A disordered solid solution of (Bi0.25La0.75)2O2Te [I4/mmm, tetragonal] was studied in r2SCAN meta-GGA, where its average bismuth–oxygen nearest-neighbour (NN) separation equals 2.30 angstrom and its average lanthanum–oxygen nearest-neighbour (NN) separation equals 2.40 angstrom.
A disordered solid solution of (Ni0.375Mg0.625)2GeO4 [Fd-3m, cubic] was studied in r2SCAN+U, where its average nickel–oxygen nearest-neighbour (NN) separation equals 2.07 angstrom and its average magnesium–oxygen nearest-neighbour (NN) separation equals 2.06 angstrom.
A disordered solid solution of Zn(Al0.375Ga0.625)2O4 [Fd-3m, cubic] was studied in r2SCAN meta-GGA, where its average aluminum–oxygen nearest-neighbour (NN) separation equals 1.92 angstrom and its average gallium–oxygen nearest-neighbour (NN) separation equals 1.98 angstrom.
Within r2SCAN meta-GGA, a disordered solid solution of Zr4.333Nb1.667Ni16Ge7 [Fm-3m, cubic] is found to have an average zirconium–nickel nearest-neighbour (NN) separation of 2.79 angstrom, an average zirconium–germanium nearest-neighbour (NN) separation of 2.93 angstrom, an average niobium–nickel nearest-neighbour (NN) separation of 2.76 angstrom and an average niobium–germanium nearest-neighbour (NN) separation of 2.90 angstrom.
A disordered solid solution of Ca2Ni0.25Co0.75WO6 [P2_1/c, monoclinic] was studied in r2SCAN+U, where its average nickel–oxygen nearest-neighbour (NN) separation equals 2.08 angstrom and its average cobalt–oxygen nearest-neighbour (NN) separation equals 2.10 angstrom.
Within r2SCAN meta-GGA, a disordered solid solution of Pt3In0.5Zr0.5 [Pm-3m, cubic] is found to have an average platinum–indium nearest-neighbour (NN) separation of 2.85 angstrom and an average platinum–zirconium nearest-neighbour (NN) separation of 2.83 angstrom.